Calculated properties

Q: What does r²SCAN give for monoclinic Al3Ca2Cu7 (space group P2/m, #10)?
A: The bulk modulus B0 is 96 GPa.